Computed values

Calculations on InGa₂As₃ (space group Imm2, No. 44) with DFT (r2SCAN) yield a lowest zone-centre optic mode frequency (negative when imaginary) of 63.40 cm⁻¹, an orientation-averaged phonon thermal conductivity at 300 K of 20.76 W/(m K) and a κl,avg (300 K, no isotope scattering) of 20.93 W/(m K).
With DFT (PBEsol), we obtain for Mg₂CdZn₃Te₆ (space group P3m1, No. 156) ((0001) plane strained biaxially by +2.4%, remaining dimensions unchanged) a lowest zone-centre optic mode frequency (negative when imaginary) of 21.81 cm⁻¹.
With SevenNet-0+D3(BJ) (machine-learned potential), we obtain for Ag₄Au₂TaNbS₈ (space group P4̄m2, No. 115) ((001) plane strained biaxially by -3%, remaining dimensions unchanged) a lowest zone-centre optic mode frequency (negative when imaginary) of -40.99 cm⁻¹.
With PET-OMat-S (machine-learned potential), we obtain for MnFe₁₄Co (space group Cmmm, No. 65) a lowest zone-centre optic mode frequency (negative when imaginary) of 112.7 cm⁻¹.
With DFT (PBEsol), we obtain for Sn₂Ge₄SeTe₅ (space group P3m1, No. 156) a lowest zone-centre optic mode frequency (negative when imaginary) of 32.61 cm⁻¹.
With PET-OMAD-S (machine-learned potential), we obtain for PbYAgS2Se (space group Cmcm) a lowest zone-centre optic mode frequency (negative when imaginary) of 12.79 cm⁻¹.
With r2SCAN+D3(BJ), we obtain for Sn₂PtS₃Se₃ (space group P3m1, No. 156) a lowest zone-centre optic mode frequency (negative when imaginary) of 20.45 cm⁻¹.
Calculations on MgZrIrAl (space group F4̄3m, No. 216) (keeping the MgZrIrIn lattice) with DFT (LDA) yield a lowest zone-centre optic mode frequency (negative when imaginary) of 122.4 cm⁻¹.